DFT results

Cd3PI3 (space group Pm, no. 6) was studied in at 0 K, r2SCAN, where its largest linear electro-optic coefficient at constant strain equals 8.30 pm/V, its largest clamped electro-optic figure of merit n³r/ε with ε along the field equals 10.81 pm/V and its maximum clamped electro-optic figure of merit n³r equals 90.3 pm/V.